DFT results

hexagonal AcAg₂ [P6/mmm] was studied in DFT (r2SCAN), where its formation energy relative to the convex hull equals 0.0 meV/atom, its cohesive energy (E_coh) equals 3.41 eV/atom, its N(E_F) equals 0.54 per eV per atom, its γ_bare equals 3.81 mJ/(mol K²), its crystallographic density D_x equals 9.03 g/cm3 and its ΔE_f with SOC equals -0.321 eV/atom.

Within DFT (r2SCAN), La2Pd6SiB [R-3m] is found to have a formation energy relative to the convex hull of 77 meV/atom, a cohesive energy (E_coh) of 5.11 eV/atom, a N(E_F) of 0.69 per eV per atom, a γ_bare of 16.4 mJ/(mol K²) and a crystallographic density D_x of 8.77 g/cm3.

Within r2SCAN+rVV10, rhombohedral Rb₄AgU₃S₈ [R-3m] is found to have a formation energy relative to the convex hull of 43 meV/atom, a cohesive energy (E_coh) of 4.65 eV/atom, a N(E_F) of 0.25 per eV per atom, a γ_bare of 9.3 mJ/(mol K²), a crystallographic density D_x of 5.37 g/cm3 and a ΔE_f with SOC of -1.576 eV/atom.

Within DFT (r2SCAN), orthorhombic Hf₂ZrSi [Cmcm] is found to have a formation energy relative to the convex hull of 70 meV/atom, a cohesive energy (E_coh) of 6.31 eV/atom, a N(E_F) of 0.71 per eV per atom, a γ_bare of 6.64 mJ/(mol K²), a crystallographic density D_x of 9.75 g/cm3 and a ΔE_f with SOC of -0.539 eV/atom.

YRuSn [P4/nmm] was studied in DFT (r2SCAN), where its formation energy relative to the convex hull equals 0.0 meV/atom, its cohesive energy (E_coh) equals 5.18 eV/atom, its N(E_F) equals 0.65 per eV per atom, its γ_bare equals 4.56 mJ/(mol K²), its crystallographic density D_x equals 7.50 g/cm3 and its ΔE_f with SOC equals -0.623 eV/atom.

orthorhombic Ti₈MoGa₂ [Immm] was studied in DFT (r2SCAN), where its formation energy relative to the convex hull equals 80 meV/atom, its cohesive energy (E_coh) equals 4.64 eV/atom, its N(E_F) equals 0.77 per eV per atom, its γ_bare equals 19.9 mJ/(mol K²) and its crystallographic density D_x equals 5.56 g/cm3.

ZrTi2Ru3 [P4/mmm] was studied in DFT (r2SCAN), where its formation energy relative to the convex hull equals 38 meV/atom, its cohesive energy (E_coh) equals 6.42 eV/atom, its N(E_F) equals 0.24 per eV per atom, its γ_bare equals 3.36 mJ/(mol K²) and its crystallographic density D_x equals 8.82 g/cm3.

monoclinic La₄Mg₃Fe₂ [P2/m] was studied in DFT (r2SCAN), where its formation energy relative to the convex hull equals 123 meV/atom, its cohesive energy (E_coh) equals 3.32 eV/atom, its N(E_F) equals 0.82 per eV per atom, its γ_bare equals 17.37 mJ/(mol K²) and its crystallographic density D_x equals 4.89 g/cm3.

Within DFT (r2SCAN), tetragonal ZrPt₅Sb [P4/mmm] is found to have a formation energy relative to the convex hull of 12 meV/atom, a cohesive energy (E_coh) of 6.01 eV/atom, a N(E_F) of 0.45 per eV per atom, a γ_bare of 7.42 mJ/(mol K²), a crystallographic density D_x of 15.91 g/cm3 and a ΔE_f with SOC of -0.727 eV/atom.

monoclinic cobalt monosulfide (CoS) [C2/m] was studied in r2SCAN+rVV10, where its formation energy relative to the convex hull equals 145 meV/atom, its cohesive energy (E_coh) equals 4.38 eV/atom, its N(E_F) equals 0.46 per eV per atom, its γ_bare equals 2.14 mJ/(mol K²) and its crystallographic density D_x equals 4.56 g/cm3. Experimentally, CoS (P63/mmc) has a cohesive energy of 4.1 eV per atom and a density of 5.45 g/cm³ (sulfur-rich CoS1+x, x = 0.04-0.13).

Within DFT (r2SCAN), Th8In [I4/mmm] is found to have a formation energy relative to the convex hull of 48 meV/atom, a cohesive energy (E_coh) of 5.60 eV/atom, a N(E_F) of 1.33 per eV per atom, a γ_bare of 28.26 mJ/(mol K²), a crystallographic density D_x of 11.44 g/cm3 and a ΔE_f with SOC of -0.041 eV/atom.

Within DFT (r2SCAN), Sr2PdZn5 [Cmcm] is found to have a formation energy relative to the convex hull of 50 meV/atom, a cohesive energy (E_coh) of 2.21 eV/atom, a N(E_F) of 0.47 per eV per atom, a γ_bare of 8.96 mJ/(mol K²) and a crystallographic density D_x of 5.98 g/cm3.

Within DFT (r2SCAN), tetragonal ZrMo₂Al₄ [I4/mmm] is found to have a formation energy relative to the convex hull of 35 meV/atom, a cohesive energy (E_coh) of 4.88 eV/atom, a N(E_F) of 0.46 per eV per atom, a γ_bare of 7.63 mJ/(mol K²) and a crystallographic density D_x of 5.66 g/cm3.

Within DFT (r2SCAN), Ca2ZrPt4Ge3 [P-4m2] is found to have a formation energy relative to the convex hull of 83 meV/atom, a cohesive energy (E_coh) of 5.34 eV/atom, a N(E_F) of 0.52 per eV per atom, a γ_bare of 12.2 mJ/(mol K²), a crystallographic density D_x of 10.09 g/cm3 and a ΔE_f with SOC of -0.905 eV/atom.

Within DFT (r2SCAN), tetragonal LaNiRhSi₂ [P4/nmm] is found to have a formation energy relative to the convex hull of 0.0 meV/atom, a cohesive energy (E_coh) of 5.65 eV/atom, a N(E_F) of 0.35 per eV per atom, a γ_bare of 4.15 mJ/(mol K²) and a crystallographic density D_x of 7.10 g/cm3.

tetragonal CaMnCoGe₂ [I-4m2] was studied in DFT (r2SCAN), where its formation energy relative to the convex hull equals 48 meV/atom, its cohesive energy (E_coh) equals 3.98 eV/atom, its N(E_F) equals 0.32 per eV per atom, its γ_bare equals 3.85 mJ/(mol K²) and its crystallographic density D_x equals 5.74 g/cm3.